Computed values

Calculations on In2ScSe4 (R-3m) with r2SCAN+rVV10 yield a unit cell volume (hexagonal axes) of 574.6 Å³ and a number of formula units Z of 3.

With LDA, we obtain for β-tritin tetranitride a unit cell volume (Z = 2) of 222.2 Å³.

With GGA-PBEsol, we obtain for AsBa4P3Pt8 (C222) a unit cell volume of 833.4 Å³ and a number of formula units Z of 2.

Calculations on Ba5In8La2Sr (I4/mmm) with PET-OMat-S (machine-learned potential) yield a unit cell volume of 1163 Å³, a number of formula units Z of 2 and a volume per atom of 36.35 Å³.

Calculations on Ga2IrVZr4 (I4/mmm) with GGA-PBEsol yield a unit cell volume (16 atoms) of 284.5 Å³ and a volume per atom of 17.78 Å³.

Calculations on B2Ni7Tb3 (P63/mmc) with r²SCAN yield a unit cell volume of 313.9 Å³ and a number of formula units Z of 2.

Calculations on BaPd4Sn4 (I4/m) with r²SCAN yield a unit cell volume (18 atoms) of 433.8 Å³ and a volume per atom of 24.10 Å³.

Calculations on Ge4SnTe5 (Immm) with GGA-PBEsol yield a unit cell volume of 535.9 Å³ and a number of atoms in the cell of 20.

Calculations on K2GaCl5 (I4mm) with r²SCAN yield a unit cell volume of 471.1 Å³ and a number of atoms in the cell of 16.

Calculations on Ba2ZnGe2O7 (P-421m) with r2SCAN+U yield a unit cell volume (Z = 2) of 390.0 Å³.

With GFN1-xTB (tight binding), we obtain for Al3As4Ga2Sb (R3m) a unit cell volume (hexagonal axes) of 700.6 Å³ and a number of atoms in the cell of 30.

Calculations on ZnTe (F-43m) with mBEEF yield a unit cell volume (8 atoms) of 233.5 Å³.

With PET-OMat-S (machine-learned potential), we obtain for Na2InAlSeS3 (P1) a unit cell volume of 209.8 Å³ and a number of formula units Z of 1.

With LDA, we obtain for 2H-elemental silicon a unit cell volume of 78.93 Å³ and a number of atoms in the cell of 4.

Calculations on B2ClLaO4 (P-1) with AM05 yield a unit cell volume of 215.1 Å³ and a number of atoms in the cell of 16.

Calculations on Sc2TaNbO8 (P2) with MACE-MPA-0 (machine-learned potential) yield a unit cell volume of 144.2 Å³ and a number of formula units Z of 1.